Computed values

Crystal, Symmetry, Functional, Modulus of the Fe atomic spin moment with SO coupling [μB]
Ga2Pt5Fe, "Cmmm, no. 65", DFT (r2SCAN), 3.33